First-principles data

According to HSE06, a complex of Ti-site Y and Ti-site Nb in anatase (titanium dioxide) (remark: the host may rearrange around Nb_Ti–Y_Ti(+2); the host may rearrange around Y_Ti(+1)) has a binding energy of the complex for Nb(Ti)• + Y(Ti)• -> (Nb(Ti)–Y(Ti))•• (positive if bound) of -0.06 eV. According to r²SCAN, tetragonal Nb3IrPt2 in P4/mmm, tetragonal has an elastic tensor component C11 of 464 GPa, an elastic tensor component C12 of 121 GPa, an elastic tensor component C13 of 168 GPa, an elastic tensor component C33 of 460 GPa, an elastic tensor component C44 of 148 GPa and an elastic tensor component C66 of 49.6 GPa. According to r²SCAN, Sn-119 Moessbauer spectrometry of monoclinic Ni3Sn(PO4)4 in Pm, monoclinic has a Sn Mössbauer isomer shift with respect to CaSnO3 or SnO2 of -0.06 mm/s, a quadrupole splitting ΔE_Q of Sn of -0.71 mm/s, a zz component of the Sn electric-field-gradient tensor in its principal axis system of 7.83 ×10²¹ V/m² and an EFG asymmetry (Sn) of 0.75. At the r2SCAN+rVV10 level, amorphous Al0.61Ti0.17Zr0.15Si0.07O1.695 (remark: a learned potential made the glass) shows a volumetric mass density of 3.685 g/cm^3, an E of 149.658 GPa, an avg. CN of cations of 5.083, a bond length (mean) of 1.890 angstrom and an energy of formation from the elements of -3.286 eV atom⁻¹. According to r2SCAN+U shifted to the HSE06 gap, NaMo2O2(PO4)(P2O7) in P21/c has a principal refractive index at 589 nm (7° from a) of 1.80, a refractive index at 589 nm approximately along c* of 1.87 and a refractive index n_b at 589 nm of 1.89. According to HSE06, tetragonal YZnSn2 in P4/nmm, tetragonal (+0.5% equibiaxial strain in (001)) has an electronic density of states near the Fermi level (within about 0.2 eV) of 0.354 states/eV per atom, a strain energy of 0.183 meV atom⁻¹ and an average in-plane normal stress (+ tensile, − compressive) of 0.559 GPa. At the r2SCAN+rVV10 level, Sb2S3(100) on a P(010) substrate shows a separation work of 0.26 J/m2, a shortest distance across the interface of 3.06 angstrom and an interface dipole Δ of -0.04 eV. At the r²SCAN level, cubic MoMnCo4 in F-43m, cubic shows a distance between nearest cobalt atoms of 2.32 angstrom, a shortest Mn–Co bond length of 2.74 angstrom and a shortest Mo–Co bond length of 2.74 angstrom.